Simulation summary

Task: estimate the r2SCAN result for LiCdSb (lithium cadmium antimonide) in F4̄3m.
Answer: cell volume 298.4 Å³ and number of formula units Z 4

Task: estimate the r2SCAN result for Ti₃Te₄ (titanium telluride) in C2/m.
Answer: unit cell volume 356.9 Å³ and number of atoms in the cell 14

Q: What does HSE06 give for intermetallic Ir₄Co in R3̄m?
A: The conventional cell volume (hexagonal axes) is 206.4 Å³ and the number of formula units Z is 3.

Q: What does r2SCAN give for intermetallic Hf₃In₂Ga in P1̄?
A: The unit cell volume is 500.9 Å³ and the number of atoms in the cell is 24.

Q: What does HSE06+D3(BJ) give for HfV₂S₄Se₂ in P3̄m1?
A: The volume of the conventional unit cell (9 atoms) is 171.5 Å³ and the volume per atom is 19.05 Å³.

Task: estimate the PET-MAD-S 1.6 (machine-learned potential) result for Ru4ZnGa5 in P4/mmm.
Answer: volume of the conventional unit cell 137.5 Å³ and number of atoms in the cell 10

Task: estimate the r2SCAN+D3(BJ)-ATM result for La4Lu2O9 in P-3m1.
Answer: volume of the conventional unit cell 226.1 Å³ and number of atoms in the cell 15

Q: What does PBEsol give for intermetallic Co₄Ni₃Cu in P2/m?
A: The unit-cell volume is 83.88 Å³ and the number of formula units Z is 1.